Calculated properties

We ran DFT (PBEsol) on Cu2ZnPbSe4 (I-4) (at 4 GPa) and found that its lowest optical phonon at the zone centre (negative if imaginary) is 48.17 cm⁻¹.
When NaFeTc$_2$O$_8$ (C2/m, monoclinic) is calculated with hybrid DFT (HSE06), the sizes of the largest moments within atomic spheres (Fe) is 3.48 μB and the sizes of the largest moments within atomic spheres (Tc) is 0.20 μB.